DFT results

1. cesium titanium trichloride (space group #187): PBE density 3.30 g/cm³, energy above the convex hull of competing phases 17 meV/atom, cohesive energy E_c 3.81 eV per atom